First-principles data

r2SCAN run on orthorhombic CuNi2Hf2 (Immm, No. 71) finished: distance between nearest nickel atoms = 2.34 angstrom, NN Ni–Cu separation = 2.41 angstrom, NN Hf–Ni separation = 2.61 angstrom
r2SCAN run on tetragonal PbU (I41/amd, No. 141) finished: NN U–Pb separation = 3.26 angstrom
r2SCAN run on orthorhombic Rh3NiMn (Pnma, No. 62) finished: NN Ni–Rh separation = 2.56 angstrom, NN Mn–Rh separation = 2.60 angstrom
r2SCAN run on UNSe (P4/nmm) finished: NN U–N separation = 2.26 angstrom, NN U–Se separation = 3.04 angstrom
r2SCAN+rVV10 run on PbSn3S4 (Pm) finished: NN Sn–S separation = 2.55 angstrom, NN Pb–S separation = 2.76 angstrom
r2SCAN run on monoclinic SnLaF5 (C2/c, No. 15) finished: NN Sn–F separation = 2.10 angstrom, NN La–F separation = 2.31 angstrom
r2SCAN run on Ni2Pt (Immm) finished: distance between nearest nickel atoms = 2.55 angstrom, NN Ni–Pt separation = 2.56 angstrom
r2SCAN run on orthorhombic In2AuEu (Cmcm, No. 63) finished: NN Au–In separation = 2.85 angstrom, NN Eu–Au separation = 3.18 angstrom
r2SCAN+U run on rhombohedral PtMnF6 (R-3, No. 148) finished: NN Pt–F separation = 1.95 angstrom, NN Mn–F separation = 2.09 angstrom
r2SCAN run on tetragonal Ag3ZrMg2 (P4/mmm, No. 123) finished: NN Mg–Ag separation = 2.84 angstrom, NN Zr–Ag separation = 3.01 angstrom
r2SCAN+rVV10 run on triclinic C14H18O3 (P1, No. 1) finished: NN H–O separation = 0.98 angstrom, NN C–H separation = 1.08 angstrom, distance between nearest carbon atoms = 1.33 angstrom, NN C–O separation = 1.42 angstrom
r2SCAN run on orthorhombic K3IrC6N6 (Pbcn, No. 60) finished: NN C–N separation = 1.16 angstrom, NN Ir–C separation = 2.01 angstrom, NN K–N separation = 2.79 angstrom
r2SCAN+rVV10 run on triclinic C11H11F3N2O3S (P-1, No. 2) finished: NN C–H separation = 1.08 angstrom, NN C–N separation = 1.32 angstrom, NN C–F separation = 1.33 angstrom, distance between nearest carbon atoms = 1.38 angstrom, NN O–S separation = 1.42 angstrom, NN C–O separation = 1.43 angstrom
r2SCAN+U run on orthorhombic Sn2FeF11 (Ibam, No. 72) finished: NN Fe–F separation = 1.91 angstrom, NN Sn–F separation = 1.95 angstrom
r2SCAN+rVV10 run on C8H7I2NS2 (Pna21) finished: NN C–H separation = 1.08 angstrom, NN C–N separation = 1.35 angstrom, distance between nearest carbon atoms = 1.39 angstrom, NN C–S separation = 1.69 angstrom, NN S–I separation = 2.75 angstrom, distance between nearest iodine atoms = 2.84 angstrom
r2SCAN run on monoclinic IrMg2CuO6 (P21/c, No. 14) finished: NN Cu–O separation = 1.85 angstrom, NN Ir–O separation = 1.91 angstrom, NN Mg–O separation = 2.00 angstrom
r2SCAN run on tetragonal InLa2CaC (P4/mmm, No. 123) finished: NN Ca–C separation = 2.56 angstrom, NN La–C separation = 2.60 angstrom, NN La–In separation = 3.65 angstrom
r2SCAN run on monoclinic PaSiO4F (C2/m, No. 12) finished: NN Si–O separation = 1.61 angstrom, NN Pa–O separation = 2.10 angstrom, NN Pa–F separation = 2.32 angstrom
r2SCAN run on tetragonal ZnPt3Zr2 (P4mm, No. 99) finished: NN Zr–Pt separation = 2.73 angstrom, NN Pt–Zn separation = 2.74 angstrom
r2SCAN+U+rVV10 run on monoclinic W2CoCl10 (Cc, No. 9) finished: NN W–Cl separation = 2.27 angstrom, NN Co–Cl separation = 2.37 angstrom
r2SCAN run on Pb2O(CO3) (P212121) finished: NN C–O separation = 1.28 angstrom, NN Pb–O separation = 2.18 angstrom
r2SCAN run on tetragonal SnGaS2 (I4/mcm, No. 140) finished: NN Ga–S separation = 2.32 angstrom, NN Sn–S separation = 2.97 angstrom
r2SCAN+rVV10 run on C4H12BrN (P4/nmm) finished: NN C–H separation = 1.09 angstrom, NN C–N separation = 1.49 angstrom, NN H–Br separation = 2.82 angstrom
r2SCAN+U run on monoclinic Fe2LaSrO6 (P21/m, No. 11) finished: NN Fe–O separation = 1.96 angstrom, NN La–O separation = 2.47 angstrom, NN Sr–O separation = 2.55 angstrom